compound	symmetry	theory	result
N3H	Cc	r2SCAN+rVV10	volume of the unit cell 730.9 Å³; number of formula units Z 16
Mg2Pd	I4/mcm	r2SCAN meta-GGA	cell volume 226.6 Å³; number of atoms in the cell 12
CoNi2Al4	R-3m	DFT (PBEsol)	unit cell volume (hexagonal axes) 268.7 Å³; number of formula units Z 3
LaAu2Li2	I4/mmm	AM05	unit cell volume (10 atoms) 202.4 Å³; volume per atom 20.24 Å³
Cs2TlAs	Amm2	DFT (PBEsol)	cell volume 340.1 Å³; number of atoms in the cell 8
SnH3BrClF	Pnma	rVV10	unit cell volume 565.1 Å³; number of atoms in the cell 28
Sc2ZnSb4	P-4m2	DFT (PBEsol)	unit cell volume 163.5 Å³; number of formula units Z 1; volume per atom 23.36 Å³
AlGaO3	Cm	SevenNet-l3i5 (machine-learned potential)	conventional cell volume 205.9 Å³; number of atoms in the cell 20
Sr2Cd2Bi3	C2/m	r2SCAN+rVV10	cell volume (28 atoms) 913.4 Å³; volume per atom 32.62 Å³
CdPbBi2	I-42d	r2SCAN meta-GGA	unit-cell volume (Z = 4) 637.4 Å³
graphite (C)	P63/mmc	optB88-vdW	volume of the conventional unit cell 35.20 Å³; number of atoms in the cell 4
Mg3Zn3Te2Se4	Cm	DFT (PBEsol)	cell volume 629.1 Å³; number of formula units Z 2